Calculated properties

cubic Mn2CoSi (F-43m, no. 216); LDA; conventional cell volume: 166.4 Å³; number of atoms in the cell: 16
orthorhombic SbGa2P2As (Imm2, no. 44); PBE; conventional cell volume: 285.8 Å³; number of atoms in the cell: 12
trigonal Au2ZnGa2 (P-3m1, no. 164); PET-OMat-S (machine-learned potential); conventional cell volume (Z = 1): 93.31 Å³
monoclinic TlB15As8P8 (C2, no. 5); r²SCANh; conventional cell volume (64 atoms): 854.4 Å³
tetragonal YAu4Ag2 (I4/mmm, no. 139); r²SCAN; conventional cell volume (Z = 2): 271.1 Å³
triclinic NaInP (P-1, no. 2); PBEsol; conventional cell volume (Z = 2): 141.7 Å³
monoclinic KTaMoO6 (P2, no. 3); HSE06; conventional cell volume: 605.2 Å³; number of atoms in the cell: 45; volume per atom: 13.45 Å³
orthorhombic SrSn4Se2S3 (Imm2, no. 44); vdW-DF2; conventional cell volume (20 atoms): 592.6 Å³
monoclinic Mg8V5O16 (C2/m, no. 12); r²SCAN+U; conventional cell volume: 581.2 Å³; number of formula units Z: 2; volume per atom: 10.02 Å³
InGaO3 (R3); MACE-MPA-0 (machine-learned potential); conventional cell volume (hexagonal axes, Z = 6): 370.2 Å³
L10 NiPd (P4/mmm, no. 123); MEAM (force field); conventional cell volume: 26.24 Å³; number of atoms in the cell: 2; volume per atom: 13.12 Å³
tetragonal MnFeCo6 (P4/mmm, no. 123); MACE-MPA-0 (machine-learned potential); conventional cell volume (Z = 1): 90.06 Å³; volume per atom: 11.26 Å³